DFT results

crystal	symmetry	case	theory	remark	result
Y2ScZrP4	P2/m	-	PET-OMAD-S (machine-learned potential)	-	lowest q = 0 optical phonon frequency ν_opt (minus sign if imaginary) 122.5 cm⁻¹
CuO	P42/mmc	+4.5% biaxial strain in the (100) plane, other dimensions held	LDA (VWN)	-	electronic DOS in a window of about ±0.2 eV centered on the Fermi energy 0.585 states/eV per atom; mean magnitude of the group velocity on the Fermi surface 2.796 10⁵ m/s
MgCdSSe	P3m1	+1% biaxial strain in the (0001) plane	r²SCAN	-	lowest q = 0 optical phonon frequency ν_opt (minus sign if imaginary) 28.37 cm⁻¹; mean clamped-ion dielectric constant 4.824; directionally averaged long-wavelength refractive index 2.196
Pt2Cr3Te4	P3m1	-	r²SCAN	the magnetic order is undecided	maximum local magnetic moment 3.30 μB; spontaneous magnetization 0.21 T; magnitude of the spin polarization at the Fermi level 89 %